Computed values

crystal	symmetry	case	method	result
monoclinic Ag$_2$ScAlO$_4$	No. 10	superlattice period 3 + 3	DFT-PBEsol	formation energy from the elements -2.14 eV per atom
trigonal TiPtS$_2$Te$_2$	No. 156	-	r2SCAN+SOC	net magnetization 0.04 Bohr magnetons per atom